Calculated properties

We ran r2SCAN meta-GGA on Hf2Sn in P63/mmc and found that its mean ε2 of the transitions between bands from 800 to 2500 nm is 45.3, its mean absorption of a small sphere in water from 700 to 1350 nm is 4.8 μm² per μm³ and its mean absorption of a small sphere in water from 400 to 700 nm is 13.6 μm² per μm³.